Computed values

1. ZrNi<sub>2</sub>B<sub>2</sub> (I4/mmm, no. 139): PBEsol+DMFT electronic heat capacity coefficient 7.740 mJ/(mol K²)
2. V<sub>6</sub>ON<sub>5</sub> (I4/mmm, no. 139), on the lattice of Nb6ON5: PBEsol+DMFT electronic heat capacity coefficient 54.05 mJ/(mol K²)
3. CrFe<sub>5</sub>Al<sub>4</sub> (P4/mmm, no. 123): PBEsol+DMFT electronic heat capacity coefficient 48.23 mJ/(mol K²)
4. ScTi<sub>2</sub>Zn<sub>6</sub> (P6/mmm, no. 191): PBEsol+DMFT electronic heat capacity coefficient 26.361 mJ/(mol K²)
5. V<sub>6</sub>C<sub>3</sub>N (R3, no. 146): PBEsol+DMFT electronic heat capacity coefficient 24.20 mJ/(mol K²)
6. Co<sub>2</sub>Pt, film, in (110) orientation,, about 7 Å thick ({100} on the underlying cubic axes): PBEsol+DMFT electronic heat capacity coefficient 57.06 mJ/(mol K²)
7. RuAg4 (R-3m), on the lattice of RuPt4: PBEsol+DMFT electronic heat capacity coefficient 14.255 mJ/(mol K²)
8. TiInSn (P2<sub>1</sub>/m, no. 11): PBEsol+DMFT electronic heat capacity coefficient 6.249 mJ/(mol K²)
9. ScCoC<sub>2</sub> (Amm2, no. 38): PBEsol+DMFT electronic heat capacity coefficient 4.776 mJ/(mol K²)
10. Hf<sub>3</sub>RhCo<sub>4</sub>Ir<sub>4</sub> (P2/m, no. 10), on the lattice of Ti3RhCo4Ir4: PBEsol+DMFT electronic heat capacity coefficient 39.18 mJ/(mol K²)
11. ZrNi<sub>2</sub>Si<sub>2</sub> (I4/mmm, no. 139), -2% biaxial strain in the (100) plane: PBEsol+DMFT electronic heat capacity coefficient 5.905 mJ/(mol K²)
12. CoCu (R-3m), (10-11) surface, 6.4 Å film: PBEsol+DMFT electronic heat capacity coefficient 25.08 mJ/(mol K²)
13. Hf<sub>2</sub>TaCoSi<sub>4</sub> (Pmm2, no. 25): PBEsol+DMFT electronic heat capacity coefficient 10.208 mJ/(mol K²)
14. Ti<sub>6</sub>O (P-31c, no. 163): PBEsol+DMFT electronic heat capacity coefficient 11.984 mJ/(mol K²)
15. Hf2TiN2 (R-3m), +3.38% shear strain between [0001] and [1-100]: PBEsol+DMFT electronic heat capacity coefficient 4.175 mJ/(mol K²)
16. Pt<sub>4</sub>Ni<sub>4</sub>Ga(1 0 0) slab (I4/mmm, no. 139), 7.8 Å film: PBEsol+DMFT electronic heat capacity coefficient 80.127 mJ/(mol K²)
17. Ba<sub>6</sub>Mn<sub>2</sub>N<sub>6</sub>O (R-3, no. 148): PBEsol+DMFT electronic heat capacity coefficient 82.58 mJ/(mol K²)
18. CoNi<sub>3</sub>Al<sub>2</sub> (P2/m, no. 10): PBEsol+DMFT electronic heat capacity coefficient 28.158 mJ/(mol K²)
19. Nb<sub>2</sub>CSe<sub>2</sub> (P-3m1, no. 164): PBEsol+DMFT electronic heat capacity coefficient 2.665 mJ/(mol K²)
20. TiPt<sub>2</sub>Al (P4/mmm, no. 123), -2% biaxial strain in the (001) plane: PBEsol+DMFT electronic heat capacity coefficient 6.108 mJ/(mol K²)
21. MoO2 (P42/mnm), on the lattice of VO2: PBEsol+DMFT electronic heat capacity coefficient 5.511 mJ/(mol K²)
22. AgMoP<sub>2</sub>S<sub>6</sub> (P2/c, no. 13): PBEsol+DMFT electronic heat capacity coefficient 6.13 mJ/(mol K²)
23. D022 niobium trialuminide (NbAl3), +2.25% shear strain between [100] and [001]: PBEsol+DMFT electronic heat capacity coefficient 1.536 mJ/(mol K²)
24. Ni<sub>2</sub>S (Cmcm, no. 63), on the lattice of Ni2Se: PBEsol+DMFT electronic heat capacity coefficient 11.985 mJ/(mol K²)